crystal & symmetry & theory & remark & result \\
\hline
C$_2$SeZr$_4$ & R$\bar{3}$m & r²SCAN & - & magnetic moment 0.30 μB per formula unit \\
FeO$_2$Zn & Pna2$_1$ & r²SCANh & the magnetic order is undecided & total magnetic moment 0.00 μB/formula unit \\
MgOSc$_2$ & P6$_3$/mmc & r²SCAN & - & magnetic moment 0.00 μB/formula unit \\
GaGePo & R$\bar{3}$m & r²SCAN+rVV10 & - & magnetic moment 0.00 μB/formula unit \\
InO$_3$Ta & R$\bar{3}$ & r²SCANh & - & net magnetic moment 0.00 μB per formula unit \\
GaIrZr & P$\bar{6}$2m & PBE & - & total magnetic moment 0.00 μB per formula unit \\
Fe$_2$OSe & R$\bar{3}$m & PBE+U & another spin order may be lower & magnetic moment 7.40 μB per formula unit \\
H$_3$OY$_2$ & P$\bar{4}$m2 & r²SCAN & - & magnetic moment 0.32 μB per formula unit \\
Cd4As2IF & I-42m & r²SCAN+rVV10 & - & magnetic moment 0.00 μB per formula unit \\
CrMoO5 & P4/n & PBE+U & another spin order may be lower & net magnetic moment 2.00 μB/formula unit \\
L10 AuFe & - & HSE06 & - & net magnetisation per formula unit 3.24 μ_B \\
potassium iron(II) fluoride & P4/mmm & LDA & - & magnetic moment 0.00 μB per formula unit \\
CoNi2Pt3Cu6 & C2/m & HSE06 & another spin order may be lower & magnetic moment per formula unit 3.97 μB \\
Pt$_2$TlY & Pmma & r²SCAN & - & magnetic moment per formula unit 0.00 μB \\
La$_8$O$_{21}$PbTa$_3$ & C2/m & r²SCANh & - & magnetic moment per formula unit 0.00 μB \\
CuGd$_3$O$_6$ & P$\bar{1}$ & r²SCAN+U+rVV10 & the magnetic order is undecided & magnetic moment per formula unit 0.00 μB \\